{"formula": "AuAgP2O4", "sg": "Pm, #6", "case": "(1+1) SL", "xc": "HSE06+D3", "volumetric mass density [g/cm3]": 5.745, "average nearest-neighbor distance [Å]": 1.693, "lattice parameter a [Å]": 5.314, "unit-cell edge length b [Å]": 2.734, "unit cell dimension c [Å]": 8.934, "β (conventional cell) [deg]": 106.4}